First-principles data

compound	symmetry	functional	result
monoclinic sodium ferrite (NaFeO2)	C2/m	GGA-PBE	cell volume 87.29 Å³; number of atoms in the cell 8
rhombohedral Mn2Ba2RaO8	R-3m	r²SCAN	cell volume (hexagonal axes) 618.1 Å³; number of formula units Z 3
rhombohedral Ga5In2Sb7	R3m	GGA-PBEsol	cell volume (hexagonal axes) 1271 Å³; number of atoms in the cell 42; volume per atom 30.26 Å³
trigonal ZrCr2O8	P-3m1	r2SCAN+rVV10	cell volume (11 atoms) 150.5 Å³
NaFe2O3	P-3m1	r²SCAN	cell volume 61.80 Å³; number of formula units Z 1
Hf5Ni	P2/m	GGA-PBEsol	cell volume (Z = 1) 117.0 Å³
monoclinic CrNaP2S7	C2	PET-OMat-S (machine-learned potential)	cell volume 561.2 Å³; number of formula units Z 2
orthorhombic Co7Ti2	Fmmm	r²SCAN	cell volume (Z = 4) 431.3 Å³
tetragonal Tl2Fe5Cr	I4/mmm	GGA-PBEsol	cell volume 220.8 Å³; number of atoms in the cell 16
monoclinic Ge3S4Te2	C2/m	r2SCAN+D3(BJ)	cell volume 437.2 Å³; number of atoms in the cell 18
monoclinic MnNi3Li2O6	C2	r2SCAN+U	cell volume (Z = 2) 210.5 Å³
cubic TaHf3C	Pm-3m	WC	cell volume (5 atoms) 89.30 Å³; volume per atom 17.86 Å³